r²SCAN predicts that Y6C2PS3 (C2/m) has an elastic constant (C11) of 204 GPa, an elastic constant (C12) of 51.2 GPa, an elastic constant (C13) of 57.4 GPa, an elastic constant (C22) of 204 GPa, an elastic constant (C23) of 56.8 GPa and an elastic constant (C33) of 186 GPa.
r²SCAN predicts that Ti₃PdN (Imma) has an elastic constant (C11) of 320 GPa, an elastic constant (C12) of 107 GPa, an elastic constant (C13) of 155 GPa, an elastic constant (C22) of 343 GPa, an elastic constant (C23) of 123 GPa and an elastic constant (C33) of 335 GPa.
r²SCAN gives Sc₂Ni₃Cu (P6₃/mmc) an elastic constant (C11) of 234 GPa, an elastic constant (C12) of 89.9 GPa, an elastic constant (C13) of 105 GPa, an elastic constant (C33) of 242 GPa and an elastic constant (C44) of 41.4 GPa.
r²SCAN gives BaBe₂Si₂O₇ (Pmn2₁) an elastic constant (C11) of 175 GPa, an elastic constant (C12) of 54.3 GPa, an elastic constant (C13) of 33.9 GPa, an elastic constant (C22) of 203 GPa, an elastic constant (C23) of 42.7 GPa and an elastic constant (C33) of 200 GPa.
r2SCAN+rVV10 gives C₈H₁₆O₅Sn (C2/c) an elastic constant (C44) of 15.3 GPa, an elastic constant (C55) of 17.8 GPa, an elastic constant (C66) of 3.9 GPa, an elastic constant (C15) of -0.2 GPa, an elastic constant (C25) of -9.4 GPa and an elastic constant (C35) of -21.2 GPa.
r2SCAN+U predicts that manganese(II) selenate (Pmn2₁) has an elastic constant (C44) of 41.8 GPa, an elastic constant (C55) of 26.4 GPa and an elastic constant (C66) of 27.7 GPa.
r2SCAN+rVV10 gives AlAsSe3 (C2/m) an elastic constant (C11) of 27.5 GPa, an elastic constant (C12) of 6.1 GPa, an elastic constant (C13) of 15.9 GPa, an elastic constant (C22) of 143 GPa, an elastic constant (C23) of 5.7 GPa and an elastic constant (C33) of 23.6 GPa.
r²SCAN gives LaAgIn2 (Cmcm) an elastic constant (C44) of 29.1 GPa, an elastic constant (C55) of 50.5 GPa and an elastic constant (C66) of 19.6 GPa.
r²SCAN predicts that Co₃Te₂Se₂ (C2/m) has an elastic constant (C44) of 42.9 GPa, an elastic constant (C55) of 34.9 GPa, an elastic constant (C66) of 55.5 GPa, an elastic constant (C15) of -10.1 GPa, an elastic constant (C25) of -2.8 GPa and an elastic constant (C35) of -17.7 GPa.
r²SCAN gives FeIr₅Al₄ (P4/mmm) an elastic constant (C11) of 402 GPa, an elastic constant (C12) of 163 GPa, an elastic constant (C13) of 192 GPa, an elastic constant (C33) of 369 GPa, an elastic constant (C44) of 146 GPa and an elastic constant (C66) of 146 GPa.
r²SCAN gives ordered inverse spinel dizinc titanate an elastic constant (C11) of 282 GPa, an elastic constant (C12) of 111 GPa, an elastic constant (C13) of 150 GPa, an elastic constant (C33) of 229 GPa, an elastic constant (C44) of 89.2 GPa and an elastic constant (C66) of 42.8 GPa.
r²SCAN predicts that PtScF₆ (P1̄) has an elastic constant (C24) of -17.1 GPa, an elastic constant (C25) of 7.5 GPa, an elastic constant (C26) of -4.6 GPa, an elastic constant (C34) of 6.2 GPa, an elastic constant (C35) of -5.3 GPa and an elastic constant (C36) of -5.5 GPa.
r²SCAN predicts that BaZn2Sn2 (I4/mmm) has an elastic constant (C11) of 71.1 GPa, an elastic constant (C12) of 37.6 GPa, an elastic constant (C13) of 37.4 GPa, an elastic constant (C33) of 86.5 GPa, an elastic constant (C44) of 32.4 GPa and an elastic constant (C66) of 34.9 GPa.
r²SCAN gives Ca₂NiRh₄B₄ (Fmmm) an elastic constant (C11) of 360 GPa, an elastic constant (C12) of 75.6 GPa, an elastic constant (C13) of 86.9 GPa, an elastic constant (C22) of 218 GPa, an elastic constant (C23) of 112 GPa and an elastic constant (C33) of 388 GPa.
r²SCAN gives Sc2HfAgN (P4/mmm) an elastic constant (C11) of 231 GPa, an elastic constant (C12) of 68.3 GPa, an elastic constant (C13) of 79.3 GPa, an elastic constant (C33) of 286 GPa, an elastic constant (C44) of 85.0 GPa and an elastic constant (C66) of 77.8 GPa.
r²SCAN predicts that HfZrTiPd₄As₄ (Pm) has an elastic constant (C44) of 54.9 GPa, an elastic constant (C55) of 52.3 GPa, an elastic constant (C66) of 69.2 GPa, an elastic constant (C15) of 2.0 GPa, an elastic constant (C25) of 0.8 GPa and an elastic constant (C35) of 6.7 GPa.